Computed values

When orthorhombic ZrTiFe [Imma] is calculated with r2SCAN, the real part of the dielectric constant at a wavelength of 633 nm is -1.4 and the imaginary part of the dielectric constant at a wavelength of 633 nm is 28. We ran r2SCAN on orthorhombic Ca4InGeN2 [Amm2] and found that its real part of the dielectric constant at a wavelength of 633 nm is 4.4 and its imaginary part of the dielectric constant at a wavelength of 633 nm is 6.9.